r2SCAN+rVV10 gives C21H14INO2S in No. 2 an electric field gradient Vzz at N of -6.30 ×10²¹ V/m², a nitrogen electric field gradient (EFG) asymmetry parameter of 0.53, an absolute value of the nuclear quadrupole coupling constant of nitrogen of 3.12 MHz, a N NQR frequency ν_NQR (highest line) of 2.75 MHz, an electric field gradient Vzz at S of 3.01 ×10²¹ V/m² and a sulfur electric field gradient (EFG) asymmetry parameter of 0.27.
DFT (r2SCAN) gives intermetallic MoIr3 in No. 59 an electric field gradient Vzz at Mo of 1.92 ×10²¹ V/m², an absolute value of the nuclear quadrupole coupling constant of molybdenum of 1.02 MHz and a Mo NQR frequency ν_NQR (highest line) of 0.306 MHz.
DFT (r2SCAN) predicts that intermetallic MgHfPd2Ga2 in No. 164 has an electric field gradient Vzz at Mg of -1.15 ×10²¹ V/m², a magnesium electric field gradient (EFG) asymmetry parameter of 0.00, an absolute value of the nuclear quadrupole coupling constant of magnesium of 5.51 MHz, a Mg NQR frequency ν_NQR (highest line) of 1.65 MHz, an electric field gradient Vzz at Hf of -5.88 ×10²¹ V/m² and a hafnium electric field gradient (EFG) asymmetry parameter of 0.00.
DFT (r2SCAN) predicts that ordered Sc3GeTe0.5S1.5 in No. 12 has an electric field gradient Vzz at Ge of -1.25 ×10²¹ V/m², a germanium electric field gradient (EFG) asymmetry parameter of 0.36, an absolute value of the nuclear quadrupole coupling constant of germanium of 5.93 MHz, a Ge NQR frequency ν_NQR (highest line) of 0.978 MHz, an electric field gradient Vzz at Te of 3.20 ×10²¹ V/m² and a tellurium electric field gradient (EFG) asymmetry parameter of 0.08.
DFT (r2SCAN) predicts that the sodium barium lanthanum hydride NaBaLaH6 in No. 143 has an electric field gradient Vzz at Na of 1.00 ×10²¹ V/m², a sodium electric field gradient (EFG) asymmetry parameter of 0.00, an absolute value of the nuclear quadrupole coupling constant of sodium of 2.51 MHz, a Na NQR frequency ν_NQR (highest line) of 1.26 MHz, an electric field gradient Vzz at Ba of 0.06 ×10²¹ V/m² and a barium electric field gradient (EFG) asymmetry parameter of 0.00.
DFT (r2SCAN) predicts that Hf2Ta2AlC3 in P63/mmc has an electric field gradient Vzz at Hf of 1.74 ×10²¹ V/m², a hafnium electric field gradient (EFG) asymmetry parameter of 0.00, an absolute value of the nuclear quadrupole coupling constant of hafnium of 142 MHz, a Hf NQR frequency ν_NQR (highest line) of 30.4 MHz, an electric field gradient Vzz at Ta of 8.53 ×10²¹ V/m² and a tantalum electric field gradient (EFG) asymmetry parameter of 0.00.
DFT (r2SCAN) gives intermetallic Ba3SrPt3 in No. 148 an electric field gradient Vzz at Ba of 5.08 ×10²¹ V/m², a barium electric field gradient (EFG) asymmetry parameter of 0.95, an absolute value of the nuclear quadrupole coupling constant of barium of 29.0 MHz, a Ba NQR frequency ν_NQR (highest line) of 16.5 MHz, an electric field gradient Vzz at Sr of 6.38 ×10²¹ V/m² and a strontium electric field gradient (EFG) asymmetry parameter of 0.00.
DFT (r2SCAN) predicts that Mg3NbPt12 in P4/mmm has an electric field gradient Vzz at Nb of -0.76 ×10²¹ V/m², a niobium electric field gradient (EFG) asymmetry parameter of 0.00, an absolute value of the nuclear quadrupole coupling constant of niobium of 5.89 MHz and a Nb NQR frequency ν_NQR (highest line) of 0.981 MHz.
r2SCAN+U predicts that the sodium copper uranium bromide NaCu2UBr8 in No. 2 has an electric field gradient Vzz at Na of -0.38 ×10²¹ V/m², a sodium electric field gradient (EFG) asymmetry parameter of 0.39, an absolute value of the nuclear quadrupole coupling constant of sodium of 0.957 MHz, a Na NQR frequency ν_NQR (highest line) of 0.490 MHz, an electric field gradient Vzz at Cu of 9.67 ×10²¹ V/m² and a copper electric field gradient (EFG) asymmetry parameter of 0.26.
r2SCAN+rVV10 gives K3La2ScTe6 in C2/m an electric field gradient Vzz at La of 2.33 ×10²¹ V/m², a lanthanum electric field gradient (EFG) asymmetry parameter of 0.01, an absolute value of the nuclear quadrupole coupling constant of lanthanum of 11.6 MHz, a La NQR frequency ν_NQR (highest line) of 2.49 MHz, an electric field gradient Vzz at Sc of -0.28 ×10²¹ V/m² and a scandium electric field gradient (EFG) asymmetry parameter of 0.07.
DFT (r2SCAN) gives Ca3Ge3Si in C2/m an electric field gradient Vzz at Si of -2.54 ×10²¹ V/m² and a silicon electric field gradient (EFG) asymmetry parameter of 0.26.
r2SCAN+rVV10 predicts that intermetallic NiBi3 in No. 204 has an electric field gradient Vzz at Ni of -1.25 ×10²¹ V/m², a nickel electric field gradient (EFG) asymmetry parameter of 0.00, an absolute value of the nuclear quadrupole coupling constant of nickel of 4.91 MHz, a Ni NQR frequency ν_NQR (highest line) of 2.46 MHz, an electric field gradient Vzz at Bi of -26.2 ×10²¹ V/m² and a bismuth electric field gradient (EFG) asymmetry parameter of 0.51.
r2SCAN+rVV10 predicts that the potassium magnesium neptunium selenide K2MgNp2Se6 in No. 12 has an electric field gradient Vzz at K of -1.46 ×10²¹ V/m², a potassium electric field gradient (EFG) asymmetry parameter of 0.03, an absolute value of the nuclear quadrupole coupling constant of potassium of 2.13 MHz, a K NQR frequency ν_NQR (highest line) of 1.06 MHz, an electric field gradient Vzz at Mg of -0.30 ×10²¹ V/m² and a magnesium electric field gradient (EFG) asymmetry parameter of 0.19.
DFT (r2SCAN) gives MgNi4Ga8 in I4/mmm an electric field gradient Vzz at Mg of 0.73 ×10²¹ V/m², a magnesium electric field gradient (EFG) asymmetry parameter of 0.00, an absolute value of the nuclear quadrupole coupling constant of magnesium of 3.49 MHz, a Mg NQR frequency ν_NQR (highest line) of 1.05 MHz, an electric field gradient Vzz at Ni of -2.52 ×10²¹ V/m² and a nickel electric field gradient (EFG) asymmetry parameter of 0.17.
r2SCAN+rVV10 gives Cs2PbICl3 in I4mm an electric field gradient Vzz at Pb of -10.2 ×10²¹ V/m², a lead electric field gradient (EFG) asymmetry parameter of 0.00, an electric field gradient Vzz at I of 10.9 ×10²¹ V/m², an iodine electric field gradient (EFG) asymmetry parameter of 0.00, an absolute value of the nuclear quadrupole coupling constant of iodine of 182 MHz and an I NQR frequency ν_NQR (highest line) of 54.5 MHz.
r2SCAN+U predicts that Be3Mn4Ge3O12Se in No. 218 has an electric field gradient Vzz at Be of 0.028 ×10²¹ V/m², a beryllium electric field gradient (EFG) asymmetry parameter of 0.00, an absolute value of the nuclear quadrupole coupling constant of beryllium of 0.036 MHz, a Be NQR frequency ν_NQR (highest line) of 0.018 MHz, an electric field gradient Vzz at Mn of -0.46 ×10²¹ V/m² and a manganese electric field gradient (EFG) asymmetry parameter of 0.00.
DFT (r2SCAN) gives intermetallic Sc4NiRh2Pd in No. 166 an electric field gradient Vzz at Pd of -0.91 ×10²¹ V/m², a palladium electric field gradient (EFG) asymmetry parameter of 0.00, an absolute value of the nuclear quadrupole coupling constant of palladium of 14.5 MHz and a Pd NQR frequency ν_NQR (highest line) of 4.35 MHz.
DFT (r2SCAN) gives intermetallic Ti2Pd3Cu in No. 99 an electric field gradient Vzz at Cu of -2.22 ×10²¹ V/m², a copper electric field gradient (EFG) asymmetry parameter of 0.00, an absolute value of the nuclear quadrupole coupling constant of copper of 11.8 MHz and a Cu NQR frequency ν_NQR (highest line) of 5.91 MHz.
DFT (r2SCAN) predicts that intermetallic YGaSn2 in No. 139 has an electric field gradient Vzz at Y of -1.37 ×10²¹ V/m², an yttrium electric field gradient (EFG) asymmetry parameter of 0.00, an electric field gradient Vzz at Ga of 8.92 ×10²¹ V/m², a gallium electric field gradient (EFG) asymmetry parameter of 0.00, an absolute value of the nuclear quadrupole coupling constant of gallium of 36.9 MHz and a Ga NQR frequency ν_NQR (highest line) of 18.4 MHz.
DFT (r2SCAN) predicts that Pd2Cu6Ge in C2/m has an electric field gradient Vzz at Pd of -2.47 ×10²¹ V/m², a palladium electric field gradient (EFG) asymmetry parameter of 0.22, an absolute value of the nuclear quadrupole coupling constant of palladium of 39.5 MHz, a Pd NQR frequency ν_NQR (highest line) of 11.7 MHz, an electric field gradient Vzz at Ge of -10.6 ×10²¹ V/m² and a germanium electric field gradient (EFG) asymmetry parameter of 0.53.
DFT (r2SCAN) predicts that intermetallic Mg2Ir2Zn in No. 71 has an electric field gradient Vzz at Mg of -1.82 ×10²¹ V/m², a magnesium electric field gradient (EFG) asymmetry parameter of 0.60, an absolute value of the nuclear quadrupole coupling constant of magnesium of 8.76 MHz, a Mg NQR frequency ν_NQR (highest line) of 2.48 MHz, an electric field gradient Vzz at Zn of 11.4 ×10²¹ V/m² and a zinc electric field gradient (EFG) asymmetry parameter of 0.75.
DFT (r2SCAN) gives beta-UO2(SO4) in No. 14 an electric field gradient Vzz at U of 90.3 ×10²¹ V/m², a uranium electric field gradient (EFG) asymmetry parameter of 0.26, an electric field gradient Vzz at S of -0.67 ×10²¹ V/m², a sulfur electric field gradient (EFG) asymmetry parameter of 0.79, an absolute value of the nuclear quadrupole coupling constant of sulfur of 1.13 MHz and a S NQR frequency ν_NQR (highest line) of 0.622 MHz.
DFT (r2SCAN) gives stannite Cu2ZnGeSe4 in No. 121 an electric field gradient Vzz at Se of 28.5 ×10²¹ V/m² and a selenium electric field gradient (EFG) asymmetry parameter of 0.39.
DFT (r2SCAN) gives YSc2Mg9 in R-3m an electric field gradient Vzz at Y of 0.21 ×10²¹ V/m², an yttrium electric field gradient (EFG) asymmetry parameter of 0.00, an electric field gradient Vzz at Sc of 0.79 ×10²¹ V/m², a scandium electric field gradient (EFG) asymmetry parameter of 0.00, an absolute value of the nuclear quadrupole coupling constant of scandium of 4.19 MHz and a Sc NQR frequency ν_NQR (highest line) of 0.897 MHz.